Calculated properties

CoFePdNi (P2/m) / PBEsol / volume of the conventional unit cell: 47.46 Å³ / number of atoms in the cell: 4
RbCuTe (Pnma) / r2SCAN+rVV10 / cell volume V (Z = 4): 402.5 Å³